Computed values

Crystal  Space group  System  Functional  Remark  Formation energy with Fermi level in mid gap [eV]
barium tetragermanate  P321  F_{O}, site 6g at 0.11 0.79 0.69, in the growth that favours it most  r²SCAN with HSE06 band edges  -  0.34
GeSiS3  P2_1/c  S_{Ge}, in the growth that favours it most  r²SCAN+rVV10 with HSE06 band edges  further charges may be stable  1.86